Calculated properties

r²SCAN predicts that orthorhombic intermetallic HfCuAl (Cmcm, no. 63) has a unit cell volume of 378.7 Å³ and a number of formula units Z of 8.
r2SCAN+U+rVV10 gives monoclinic iron fluoride (FeF₂) (P2/m, no. 10) a unit cell volume (12 atoms) of 145.1 Å³.
HSE06 gives Y3Sc2InN6 (P4/mmm) a unit cell volume (Z = 1) of 158.5 Å³ and a volume per atom of 13.21 Å³.
PBEsol gives hexagonal Hf₆VSiC₄ (P6̄m2, no. 187) a unit cell volume of 173.7 Å³ and a number of formula units Z of 1.
r²SCAN gives orthorhombic SrGe₄Se₄S (Immm, no. 71) a unit cell volume of 471.9 Å³ and a number of atoms in the cell of 20.
SevenNet-0 (machine-learned potential) predicts that cubic plutonium germanide (PuGe₃) (Pm3̄m, no. 221) (remark: not the ground state) has a unit cell volume of 71.55 Å³, a number of atoms in the cell of 4 and a volume per atom of 17.89 Å³.
PBEsol gives monoclinic Hg₃SnPb₂As₃Sb₃ (Cm, no. 8) a unit cell volume of 765.2 Å³ and a number of atoms in the cell of 24.
r²SCAN gives Ir2CuAl (Fm-3m) a unit cell volume of 210.6 Å³ and a number of formula units Z of 4.
PBEsol gives orthorhombic Sc₃BAl₂N₆ (Amm2, no. 38) a unit cell volume (Z = 2) of 264.6 Å³ and a volume per atom of 11.03 Å³.
r²SCAN gives orthorhombic intermetallic Nb₂PdSn₂ (Pbcm, no. 57) a unit cell volume (80 atoms) of 1566 Å³.
r²SCAN gives orthorhombic intermetallic FeNiPt (Amm2, no. 38) a unit cell volume (Z = 4) of 154.0 Å³.
vdW-DF2 gives trigonal Sr₂NH (P3̄m1, no. 164) a unit cell volume (4 atoms) of 84.02 Å³.
revPBE gives trigonal Mg₄SSeTe₂ (P3m1, no. 156) a unit cell volume of 241.1 Å³ and a number of atoms in the cell of 8.
PBEsol+D3 gives tetragonal Ba₂CdTe₂F₂ (P4̄m2, no. 115) a unit cell volume (Z = 1) of 190.2 Å³.
r²SCAN predicts that Sc2FeGeSi (C2/m) has a unit cell volume of 336.6 Å³ and a number of formula units Z of 4.
MACE-MPA-0 (machine-learned potential) gives monoclinic SnGe₂Si₂ (Cm, no. 8) a unit cell volume of 482.6 Å³ and a number of atoms in the cell of 20.